Computed values

Crystal, Symmetry, System, Theory, Remark, Result, experimental value
Zn₂Mn(PO₄)₂, P-1, -, r²SCAN+U, -, O 2p orbital occupancy per atom 5.1; occupied O 2p band center relative to the valence band maximum -4.17 eV, -
Ta3CoB4, P21/m, -, r²SCAN, -, formation energy per atom -0.65 eV/atom, -
CaMn₂F₆, P4₂/mnm, T = 300 K, r²SCAN+U, -, cutoff frequency for 50% of the phonon heat transport in 100 nm grains 88 cm^-1; cutoff frequency for 90% of the phonon heat transport in 100 nm grains 212 cm^-1, -
ZrNi2Si2, I4/mmm, -, SevenNet-l3i5 (machine-learned potential), -, formation energy per atom -0.83 eV/atom, -
P4/mmm TiAl(110) on P-3m1 SrZn2P2(10-11), -, -, r²SCAN+rVV10, -, shortest film–substrate distance 2.43 Å; interface dipole (ID) 1.14 eV, -
rhombohedral GeSe, R3m, -, HSE06, -, calculated band gap 0.65 eV, "GeSe (orthorhombic, Pnma): band gap 1.16 eV"
Li₃NpV₂Se₆, P-1, -, r²SCAN, -, closest V–Se contact distance 2.57 Å; closest Li–Se contact distance 2.66 Å; closest Np–Se contact distance 2.79 Å, -
TlHSO₄, P2₁/c, -, r²SCAN+rVV10, -, average Bader volume per Tl atom 28.7 Å^3; average Bader volume per H atom 1.3 Å^3; average Bader volume per S atom 3.6 Å^3; average Bader volume per O atom 15.9 Å^3, -
BiMg₂RhO₆, R3, -, r²SCAN, -, bulk elastic modulus 161 GPa, -
Rb₄Hg₃Zn₃Ge₂Se₁₂, C2/c, -, r²SCAN, -, volume 29.8 A^3/atom, -
Sr₃Al₄O₉, P-1, -, r²SCAN, -, hole polaron coupling constant α 12; electron Fröhlich coupling constant 2.6, -
Mg₂AgIn₈, P4/mmm, -, r²SCAN, -, electronic density of states at the Fermi level N(EF) 0.40 per eV per atom, -
Ag2Au2SnSb, P4mm, -, LDA, doubtful: it includes the strain energy of another functional's geometry, formation energy referenced to the P4mm phases of Ag₄SnSb and Au₄SnSb -55.16 meV atom⁻¹, -
Ga₆Al₂Se₅S₃, P3m1, under an applied pressure of 3 GPa, GW (G0W0 from r²SCAN), -, calculated minimum direct band gap 2.757 eV, -
orthorhombic SiP, Cmc21, "interstitial H, in the growth that favours it most", r²SCAN+rVV10 with HSE06 band edges, -, formation energy for EF in the middle of the band gap 1.31 eV, -
CaMg₇Ni₅, Imm2, -, r²SCAN, -, CIELAB lightness L* 79; a* coordinate in CIELAB color space 7; b* value -5; chroma in the CIE L*a*b* colour space 9, -
F-43m BeTe(110) on Fm-3m Mg2Ge(111), -, -, r²SCAN+rVV10 with HSE06 band edges, -, barrier height for holes going from BeTe to Mg₂Ge -1.99 eV; barrier height for electrons going from Mg₂Ge to BeTe -0.03 eV, -
BaAgAu₄, F-43m, -, r²SCAN, -, reflectance (λ = 450 nm) 50 %; reflectance (λ = 550 nm) 47 %; reflectance (λ = 633 nm) 64 %; reflectance (λ = 650 nm) 66 %, -
RbScPuBr₆, P-31c, -, r²SCAN+U, -, magnetic moment at the Sc site 0.26 Bohr magnetons; magnetic moment at the Pu site 5.32 Bohr magnetons, -
FeSe₂O₅, C2/c, -, r²SCAN+U, -, Néel temperature 8.1 K; magnetic transition temperature (MFA) 13 K; Curie-Weiss temperature θCW -9.1 K; spin-wave bandwidth 1.9 meV; max. magnon speed 1.1 km/s; slowest spin-wave velocity vsw 0.17 km/s, -
Sc3Rh2In3, Cmcm, -, r²SCAN, -, calculated band gap 0.00 eV, -
BaPd₃Sn, Imma, -, r²SCAN, -, N(EF) including spin-orbit coupling 0.44 per eV per atom, -
Ba₂Sr₃CaTe₆, C2/m, -, r²SCAN+rVV10, -, bulk elastic modulus 36 GPa, -
Au₄CuIn, F-43m, -, PBEsol, without LO-TO splitting, highest optical phonon frequency at Γ 243 cm^-1, -
Sr₂AmTaO₆, P2₁/c, -, r²SCAN, -, O 2p orbital occupancy per atom 5.0; occupied O 2p band center relative to the valence band maximum -4.11 eV, -
Ra2MnUO6, Fm-3m, -, r²SCAN+U, -, electron effective mass for density of states calculations 22 mₑ; Nc at 300 K 2.7e+21 per cm³; energy of the next same-spin conduction band above the lowest conduction band 0.72 eV; separation between the spin-up and spin-down conduction band minima 0.18 eV; effective mass of holes 2.4 mₑ; valence band DOS mass 9.1 mₑ, -
Hf2Fe3Ge, R-3m, -, r²SCAN, -, Ge 4p orbital occupancy per atom 3.2; EF-referenced center of mass of the occupied Ge 4p partial DOS -4.19 eV, -
Rb₂Ag₂MgCl₆, R-3m, -, r²SCAN+rVV10, -, closest Ag–Cl contact distance 2.45 Å; closest Mg–Cl contact distance 2.49 Å; closest Rb–Cl contact distance 3.33 Å, -
Ca₂VO₄Cl, Pbcm, -, r²SCAN, -, energy separation between the two highest valence bands 0.00 eV, -
ordered LaP₀.₂Sb₀.₈ (100) surface, I4/mmm, 9.0 Å thick film, LDA, -, calculated band gap 0.00 eV, -
CuZnS₂, P-4m2, -, r²SCAN, -, closest Cu–S contact distance 2.26 Å; closest Zn–S contact distance 2.31 Å, -
Fe₃O₂F₄, C2, -, r²SCAN+U, -, E_hull 36 meV atom⁻¹; density ρ 4.48 g/cc, -